Formula; Symmetry; Case; Theory; Remark; Emission bandwidth at room temperature for hole capture by a center of charge -1 [eV]
RbGe₃As₃; Pnma; V_{Ge} defect, site 4c at 0.41 0.25 0.74; r2SCAN+rVV10 with HSE06 band edges; further charges may be stable; 0.28